First-principles data

crystal, space group, method, remark, net moment [μB/formula unit]
AlCl3, I4132, DFT-r2SCAN, -, 0.00
Ag5Fe4Ga3Se12, I-4, DFT-r2SCAN, -, 0.00
Fe2CoNi, Pmmm, DFT-PBEsol, -, 7.05
Be8Ge8BiAs3P12, C2, r2SCANh, -, 0.00
KNaMnSi4O10, P-1, r2SCAN+U, -, 0.00
Bi2VSbO6(SeO4)2, P-31c, r2SCAN+rVV10, -, 0.00
CsScGeI6, F-43m, r2SCAN+rVV10, -, 0.00
tetragonal BaCoS2, P4/nmm, MS-PBEl, other calculations of this phase find no net moment, 1.87
Y2Rh2Al, Immm, DFT-r2SCAN, -, 0.00
AlSi3N5, P63, DFT-r2SCAN, -, 0.00
L12 Fe3Pt, -, r2SCAN+D3, -, 9.31
Ra2PtPuO6, Fm-3m, r2SCAN+U, -, 4.0
Cr3NbTi2N6, P3m1, DFT-HSE06, doubtful; another spin order may be lower, 7.11
PrNi2B2C, I4/mmm, DFT-r2SCAN, 4f moments left out, 0.00
Li2SrMg5P2, P4/nmm, DFT-r2SCAN, -, 0.00
MnCoB, Ima2, DFT-r2SCAN, -, 4.1